| Formula | Symmetry | Case | Theory | Remark | Result |
|---|---|---|---|---|---|
| Hf2FeCo | P4/mmm | - | r2SCAN | - | field gradient Vzz (Co) 1.16 ×10²¹ V/m²; field gradient's asymmetry (Co) 0.00; quadrupole coupling size (Co) 11.8 MHz; highest NQR line (Co) 2.52 MHz |
| Fr3TeF8 | I-42m | - | r2SCAN | - | sizes of spin moments (with spin-orbit coupling, Te) 0.17 μB |
| SrLa5Te8 | I-4 | - | r²SCAN+rVV10 | - | bulk modulus 52 GPa |
| TlIn2WF8 | C2/m | - | r²SCAN+U | - | calculated band gap 0.5 eV |
| (110)-oriented MgHg2Te3 surface | Cmc2_1 | terminated by MgHgTe2 over Hg2Te2 | r²SCAN+rVV10 | - | tensile surface stress averaged over directions 0.3 N/m |
| Cs2Cu2HgCl6 | C2/m | - | r²SCAN+rVV10 | - | electrons per atom (filled shells, Cl 3p) 5.6; band centre from the valence band top (filled shells, Cl 3p) -3.43 eV |
| Hf2Cu5Zn5 | Pmmm | - | r2SCAN | - | plasma frequency 4.16 eV; rms Fermi velocity 5.52 ×10⁵ m/s; resistivity times mean free path 16.7 ×10⁻¹⁶ Ω m²; lowest plasma frequency 3.32 eV; highest plasma frequency 5.20 eV; resistivity times mean free path along best axis 10.9 ×10⁻¹⁶ Ω m² |
| MgPdO3 | P63/mmc | - | PBEsol+DMFT | - | largest lasting moment of a d shell in the paramagnet 0.000 μB; largest instantaneous moment of a d shell 1.099 μB |
| scandium zirconate (Sc4Zr3O12) | P-1 | - | r2SCAN | - | elastic constant (C24) -8.9 GPa; elastic constant (C25) -13.2 GPa; elastic constant (C26) 27.5 GPa; elastic constant (C34) 20.3 GPa; elastic constant (C35) 1.8 GPa; elastic constant (C36) -21.3 GPa |
| Au4InGaBi2 | P2/m | - | r2SCAN | - | field gradient Vzz (In) 12.9 ×10²¹ V/m²; field gradient's asymmetry (In) 0.19; quadrupole coupling size (In) 242 MHz; highest NQR line (In) 40.2 MHz; field gradient Vzz (Ga) 7.12 ×10²¹ V/m²; field gradient's asymmetry (Ga) 0.09 |
| KTl2NbS4 | Pmn2_1 | - | r²SCAN+rVV10 | - | energy above hull 60 meV/atom; cohesive energy 4.03 eV/atom; density 4.43 g/cm³; formation energy with spin-orbit coupling -0.904 eV/atom |
| AuNi2IO6 | R3 | at the lattice parameters of AgNi2IO6 | HSE06 | doubtful: the cells may be in different spin or electronic states, so their differences needn't come from the stated change | magnetic moment 0.2 μB/atom |
| AgAl5S8 | P-4 | - | r2SCAN | - | formation energy -1.1 eV/atom |
| zinc orthosilicate (Zn2SiO4) | Pnma | - | r2SCAN | without LO-TO splitting | highest zone-center phonon 955 cm-1 |
| Na3YU2Te6 | C2/m | - | r²SCAN+rVV10 | - | energy above hull 2 meV/atom; cohesive energy 4.19 eV/atom; density 5.99 g/cm³; formation energy with spin-orbit coupling -1.269 eV/atom |
| Ba3AgAs4 | Immm | - | r²SCAN+rVV10 | - | permittivity at 633 nm (ε1) 5.0; permittivity at 633 nm (ε2) 10 |
| Li3Nb3TeO12 | R3 | - | DD-r²SCANH with spin-orbit coupling | - | calculated band gap 5.2 eV |
| YNi4Ge2 | P4_2/mnm | - | r2SCAN | - | interband ε2 (3 eV) 8.7; interband ε2 (5 eV) 7.3 |
| Ni2FeS3 | P6_3/mcm | - | r2SCAN | - | bulk modulus 103 GPa |
| Co2InSe2 | I4/mmm | - | a learned potential, on a structure that the potential relaxed and DFT didn't | - | volume by a learned potential, on a structure that it relaxed and DFT didn't 19.23 Å³ per atom; formation energy by a learned potential, on a structure that it relaxed and DFT didn't -0.236 eV per atom; energy above rivals by a learned potential, on a structure that it relaxed and DFT didn't 167 meV per atom |
| NaTlPu2Cl8 | P2/m | - | r²SCAN+U | - | energy above hull 62 meV/atom; density 4.34 g/cm³ |
| Ra2AlH7 | C2/c | - | r2SCAN | - | nearest neighbours (Al–H) 1.74 Å; nearest neighbours (Ra–H) 2.67 Å |
| Ti4V2O9 | Cc | - | r²SCAN+U | - | bulk over shear modulus 2.46; longitudinal sound speed 8.14 km/s; transverse sound speed 4.18 km/s; mean sound speed 4.68 km/s; Debye temperature 635 K; minimum lattice thermal conductivity 1.9 W/(m K) |
| BaCoZnAl | R3m | - | SevenNet-0 (machine-learned potential) | - | elastic constant C44 14.58 GPa; Poisson's ratio (Hill average) 0.320; longitudinal speed of sound in a polycrystal 3.806 km/s; transverse speed of sound in a polycrystal 1.960 km/s; elastic Debye temperature 229.7 K |